Simulation summary

HgAu5Sr (I-4m2) by r²SCAN → r2SCAN-calculated adsorption energy E_ads for COOH -1.42 eV, r2SCAN-calculated adsorption energy E_ads for HCOO -2.23 eV, COOH adsorption energy minus HCOO adsorption energy with the r2SCAN meta-GGA functional 0.816 eV